Task: estimate the r²SCAN+rVV10 result for ordered Sr0.5Ca2.5GeSe2S2 [Cm].
Answer: bulk modulus B_0 48 GPa